First-principles data

With a learned potential, quasi-harmonic to first order, at constant pressure, on a structure that the potential relaxed and DFT didn't, we obtain for monoclinic Nb5Co3B10 (C2/m, no. 12) a heat capacity at constant pressure at 300 K by a learned potential of 313 J/(mol K).